Computed values

Calculations on CsSr2AtO6 (R3) with DFT (r2SCAN) yield a ΔH_f of -1.70 eV atom⁻¹.

With DFT (r2SCAN), we obtain for BeZnTe2 (Pmc2_1) a m_h* (harmonic average over directions) of 0.355 m_0.